First-principles data

| crystal | symmetry | method | result |
|---|---|---|---|
| tetragonal CaPt2GaSi | No. 129 | r2SCAN | volume of the unit cell (Z = 2) 180.1 Å³ |
| trigonal In2NP | No. 156 | PET-MAD-S 1.6 (machine-learned potential) | volume of the unit cell (Z = 1) 81.09 Å³ |
| WPtNi2Al4 | R3m | PBEsol | volume of the unit cell (hexagonal axes, 24 atoms) 317.8 Å³; volume per atom 13.24 Å³ |
| YSbV2O8 | I-4m2 | rev-vdW-DF2+U | volume of the unit cell (Z = 2) 327.5 Å³ |
| SnC | P-4m2 | MS-B86bl | volume of the unit cell 141.0 Å³; number of atoms in the cell 8; volume per atom 17.62 Å³ |
| orthorhombic La3Pb7 | No. 65 | PET-MAD-S 1.6 (machine-learned potential) | volume of the unit cell 619.1 Å³; number of atoms in the cell 20 |
| NiPtGa6 | C2/m | r2SCAN | volume of the unit cell (Z = 2) 272.2 Å³ |
| tetragonal Fe5Al3 | No. 127 | r2SCAN | volume of the unit cell 205.3 Å³; number of formula units Z 2; volume per atom 12.83 Å³ |
| Na2Ti2Sb2O | I4/mmm | r²SCAN+rVV10 | volume of the unit cell 282.9 Å³; number of formula units Z 2 |
| monoclinic Pb5ZnS2Te4 | No. 8 | PBEsol | volume of the unit cell 758.4 Å³; number of atoms in the cell 24 |
| orthorhombic Pt3S2Br2 | No. 71 | HSE06+D3 | volume of the unit cell 293.3 Å³; number of atoms in the cell 14 |
| rhombohedral Sc4Te3 | No. 166 | r²SCAN+rVV10 | volume of the unit cell (hexagonal axes) 540.4 Å³; number of atoms in the cell 21 |